the largely disordered PbY/Al2O3 interface, interfacial oxygen 2 nm⁻² was studied in r2SCAN meta-GGA (remark: a learned potential made the glass), where its vacuum work function of the electrode cleaved from the insulator equals 3.211 eV and its work of separation with slabs frozen at the interface geometry equals 2.975 J/m².
the TiV/ZrO2 interface was studied in r2SCAN meta-GGA (remark: a learned potential made the glass), where its vacuum work function of the electrode cleaved from the insulator equals 3.69 eV and its work of separation with slabs frozen at the interface geometry equals 4.40 J/m².
Within r2SCAN meta-GGA, the Ir3Zn/Al2O3 interface (remark: a learned potential made the glass) is found to have a vacuum work function of the electrode cleaved from the insulator of 4.445 eV and a work of separation with slabs frozen at the interface geometry of 1.382 J/m².
the crystalline AuTc/ZrO2 interface, interfacial oxygen 7 nm⁻² was studied in r2SCAN meta-GGA (remark: a learned potential made the glass), where its vacuum work function of the electrode cleaved from the insulator equals 5.883 eV and its work of separation with slabs frozen at the interface geometry equals 2.801 J/m².